* CsMoSbO6 in #46: DFT-r2SCAN E_above_hull 0.0 meV/atom, atomisation energy per atom 4.87 eV/atom, density 5.36 g/cm3, E_form (SOC) -1.985 eV/atom